Calculated properties

formula, symmetry, case, functional, remark, result
Cd1 Ga1 N1 O1, "Pca21, orthorhombic", N-on-O antisite defect (NO), DD-RSH-CAM, -, E(-/0) - E_VBM 1.40 eV; E_CBM - E(-/0) 0.68 eV
H1 I1 Li2 O1, "Pnma, orthorhombic", H vacancy defect (VH), HSE06, -, E(0/+) - E_VBM 1.58 eV; E_CBM - E(0/+) 3.87 eV; E(-/0) - E_VBM 2.27 eV; E_CBM - E(-/0) 3.18 eV
PbSb2O6-type CaSb2O6, P-31m, N on O's site, r2SCAN with HSE06 band edges, further charges may be stable, E(-/0) - E_VBM 3.10 eV; E_CBM - E(-/0) 1.68 eV
O6 Ta2 Zn1, "P42/mnm, tetragonal", Ti replacing Ta (TiTa), r2SCAN with HSE06 band edges, -, E(-/+) - E_VBM 0.70 eV; E_CBM - E(-/+) 3.77 eV; E(2-/-) - E_VBM 3.89 eV; E_CBM - E(2-/-) 0.58 eV
B6 Ba7 O18 Zr1, "R-3, rhombohedral", Nb replacing Zr (NbZr), r2SCAN with HSE06 band edges, further charges may be stable, E(-/0) - E_VBM 4.06 eV; E_CBM - E(-/0) 1.68 eV
O5 S1 Sn2, "P-421c, tetragonal", "Sb replacing Sn (SbSn), Wyck. 8e, frac. coords [0.01, 0.16, 0.13]", r2SCAN with HSE06 band edges, further charges may be stable, E(-/+) - E_VBM 3.07 eV; E_CBM - E(-/+) 1.52 eV
Ru2HfSi, Fm-3m, Ga on Si's site, r2SCAN with HSE06 band edges, "Its formation energy is below zero at every Fermi level, so either the crystal takes up this defect in bulk, or a competing phase that would limit it isn't listed", E(-/0) - E_VBM 0.00 eV; E_CBM - E(-/0) 0.84 eV
Cd1 Cu2 Se2 Si1 Te2, "Fmm2, orthorhombic", F replacing Se (FSe), HSE06, -, E(0/+) - E_VBM 1.17 eV; E_CBM - E(0/+) 0.01 eV
O2 Sb2 Se3 Sr2, "C2/m, monoclinic", "N replacing Se (NSe), Wyckoff position 4i (0.37, 0, 0.3)", r2SCAN with HSE06 band edges, "By its imaginary polar vibration the perfect crystal would distort at 0 K, and these numbers are for the undistorted form", E(-/0) - E_VBM 0.00 eV; E_CBM - E(-/0) 1.16 eV
ordered Mg0.75Zn0.25O, "Cm, monoclinic", Ho replacing Zn (HoZn), r2SCAN with HSE06 band edges, further charges may be stable; 4f levels left out, E(0/+) - E_VBM 4.21 eV; E_CBM - E(0/+) 0.11 eV
Na1 O4 Rh1 Zr1, "Imma, orthorhombic", Rh-on-Na antisite defect (RhNa), r2SCAN with HSE06 band edges, further charges may be stable, E(0/+) - E_VBM 1.59 eV; E_CBM - E(0/+) 1.49 eV; E(-/0) - E_VBM 1.98 eV; E_CBM - E(-/0) 1.10 eV; E(2-/-) - E_VBM 2.18 eV; E_CBM - E(2-/-) 0.90 eV
a-Si0.3333O0.6667, -, "interstitial Ni (Ni_i), mean value for the sites sampled", HSE06, this method failed its lab check; a learned potential made the glass; HSE06 spreads holes too much in silica, E(+/2+) - E_VBM 1.81 eV; E_CBM - E(+/2+) 5.68 eV; E(0/+) - E_VBM 5.04 eV; E_CBM - E(0/+) 2.46 eV
C16H16O5S, "P-1, triclinic", "F replacing O (FO), Wyckoff position 2i (0.1, 0.23, 0.45)", HSE06, further charges may be stable, E(0/+) - E_VBM 1.19 eV; E_CBM - E(0/+) 2.61 eV
YSc3O6, Ia-3, Mg on Sc's site, r2SCAN with HSE06 band edges, -, E(-/0) - E_VBM 1.07 eV; E_CBM - E(-/0) 4.34 eV
ordered Cd0.25Zn0.75Se, "Amm2, orthorhombic", "Al replacing Zn (AlZn), Wyck. 4e, frac. coords [0.5, 0.25, 0.25]", DD-RSH-CAM, -, E(0/+) - E_VBM 2.59 eV; E_CBM - E(0/+) 0.02 eV
Cd1 Cu2 Ge1 S2 Te2, "C2, monoclinic", Mg replacing Cu (MgCu), r2SCAN with HSE06 band edges, -, E(0/+) - E_VBM 1.03 eV; E_CBM - E(0/+) 0.01 eV
O6 Pt3 Zn1, "Cmmm, orthorhombic", "O vacancy defect (VO), lattice site 8p, (x, y, z) = (0.21, 0.37, 0)", DD-RSH-CAM, further charges may be stable, E(-/0) - E_VBM 0.30 eV; E_CBM - E(-/0) 1.06 eV; E(2-/-) - E_VBM 1.25 eV; E_CBM - E(2-/-) 0.11 eV
ordered Hf0.5Zr0.5O2, "Pc, monoclinic", "W–vacancy complex (WHf–VZr), ordered alloy", HSE06, some electrons of W_Hf–v_Zr(-7) may be the host's own; W_Hf–v_Zr(-7) may not be converged; some electrons of W_Hf–v_Zr(-8) may be the host's own; W_Hf–v_Zr(-8) may not be converged; the host may rearrange around W_Hf–v_Zr(-8); a level of W_Hf–v_Zr may be missing, E(8-/7-) - E_VBM 5.57 eV; E_CBM - E(8-/7-) 0.01 eV
amorphous TiO2, -, "interstitial Ti, mean over sites", r²SCAN, the same calculation in HSE06 failed its lab check; a learned potential made the glass, E(3+/4+) - E_VBM 2.47 eV; E(2+/3+) - E_VBM 2.75 eV; E(+/2+) - E_VBM 2.74 eV; E(2+/4+) - E_VBM 2.61 eV; E(+/3+) - E_VBM 2.74 eV
BiCdS2Br, C2/m, O on Br's site, r2SCAN with HSE06 band edges, -, E(-/+) - E_VBM 0.94 eV; E_CBM - E(-/+) 1.64 eV
monoclinic HfO2, -, F–Y complex (FO–YHf), PBE0, -, E(0/+) - E_VBM 0.61 eV; E(-/0) - E_VBM 6.05 eV
2H-MoS2, -, Se–vacancy complex (SeS–VMo), r²SCAN, Se_S–v_Mo(-3) may not be converged, E(3-/2-) - E_VBM 1.01 eV
zincblende InP, -, Sn–vacancy complex (SnIn–VIn), r²SCAN, Sn_In–v_In can rearrange into a lower defect, E(2-/-) - E_VBM 0.48 eV
wurtzite InSb, P63mc, interstitial In, r2SCAN+rVV10 with HSE06 band edges, further charges may be stable, E(0/+) - E_VBM 0.37 eV; E_CBM - E(0/+) 0.00 eV